Computed values

Calculations on Ge2C3 (space group R-3m, #166) with GFN1-xTB (tight binding) (remark: doubtful: it relaxed to a cell whose proportions differ from the given one's by over 8%) yield a cell volume (hexagonal axes, 30 atoms) of 351.7 Å³.
With PET-OMat-S (machine-learned potential), we obtain for In5Al2Sb7 (space group I-4m2, #119) a cell volume (28 atoms) of 969.2 Å³ and a volume per atom of 34.61 Å³.
Calculations on ordered LiTa0.5Nb0.5O3 (space group R3, #146) with PET-OMat-S (machine-learned potential) yield a cell volume (hexagonal axes) of 328.0 Å³ and a number of atoms in the cell of 30.
With DFT (PBEsol), we obtain for KHgAs (space group P63mc, #186) a cell volume (6 atoms) of 196.4 Å³.
Calculations on ordered ZrS1.5Se0.5 (space group P-3m1, #164) with MACE-MPA-0+D3(BJ) (machine-learned potential) yield a cell volume of 272.9 Å³ and a number of atoms in the cell of 12.
Calculations on CaZnV2O7 (space group C2, #5) with HSE06 hybrid DFT yield a cell volume of 292.3 Å³ and a number of formula units Z of 2.
With r2SCAN-L, we obtain for Hf2Nb2CN3 (space group P4/mmm, #123) a cell volume (Z = 1) of 90.66 Å³.
Calculations on BaCa2Sn3Te3O18 (space group P312, #149) with r2SCAN meta-GGA yield a cell volume of 383.9 Å³, a number of atoms in the cell of 27 and a volume per atom of 14.22 Å³.